Computed values

compound & symmetry & method & result \\
\hline
SnGe4Si & Cm & MACE-MPA-0 (machine-learned potential) & volume of the conventional unit cell (Z = 2) 293.9 Å³ \\
Ti2GeSiO8 & C2 & MACE-MPA-0 (machine-learned potential) & unit-cell volume 481.0 Å³; number of formula units Z 2; volume per atom 20.04 Å³ \\